[HSE] CaPd2AsP (I4mm): calculated bandgap = 0.00 eV
[r²SCAN+SOC] Mg5TeSe4 (I-4m2), electrons: Seebeck coefficient S at T = 900 K and doping concentration 1e+18 cm⁻³ = -451 uV/K, Seebeck coefficient S at T = 900 K and doping concentration 1e+19 cm⁻³ = -258 uV/K, Seebeck coefficient S at T = 900 K and doping concentration 1e+20 cm⁻³ = -101 uV/K
[r²SCAN] LaSbO3 (R3m): convex hull distance ΔE_hull = 122 meV per atom, atomization energy per atom = 5.53 eV/atom, crystal density = 4.95 g/cm^3, formation energy with SOC = -2.525 eV/atom
[HSE] Ta5Cu (C2/m): volume per atom = 17.2 Å3/atom